Computed values

Task: estimate the DFT-HSE06 result for monoclinic Cu₂GeSeTe₂ (Cm, no. 8).
Answer: volume of the unit cell 303.1 Å³ and number of atoms in the cell 12